YScC [C2/m] by r2SCAN+rVV10 => overall nucleus-to-nucleus thickness of the 2D sheet 2.80 angstrom, layer-to-layer distance in the crystal 5.82 angstrom, shortest interlayer contact 3.78 angstrom
C34H18O20Sr5 [P-1] by r2SCAN+rVV10 => overall nucleus-to-nucleus thickness of the 2D sheet 13.53 angstrom, layer-to-layer distance in the crystal 12.32 angstrom, shortest interlayer contact 2.16 angstrom